DFT results

formula  space group  system  functional  remark  result
amorphous As21In17Se53Te9  -  -  r2SCAN+rVV10  a learned potential made the glass  harmonic lattice specific heat CV at 500 K 0.277 J/g·K; harmonic lattice specific heat CV at 600 K 0.279 J/g·K
BiSc(BO3)2  No. 148  substitutional Ni on the Sc site  r2SCAN with HSE06 band edges  -  zero-phonon energy for electron capture at a centre of charge 0 4.06 eV; reorganisation energy λ for electron capture by a centre of charge 0 1.05 eV; average vibrational quantum for electron capture by a centre of charge 0 74 meV; Huang–Rhys factor (lower bound) for electron capture in the 0 charge state 14.3; classical energy barrier to non-radiative electron capture by the defect in charge state 0 2.15 eV; PL peak position for radiative electron capture by the 0 charge state 3.01 eV
La6IrIn3  No. 58  -  r2SCAN  -  density of states at the Fermi level with spin-orbit coupling 0.72 per eV per atom
Tl3Pu2VSe6  No. 12  -  HSE06  -  calculated direct band gap 0.89 eV